formula; symmetry; method; result
Tl2NiMnO6; Fm-3m; DFT (PBE); "unit cell volume 447.6 Å³; number of atoms in the cell 40"
Ir₂MoSi₂; P-3m1, no. 164; OFR2; "unit cell volume (5 atoms) 73.34 Å³; volume per atom 14.67 Å³"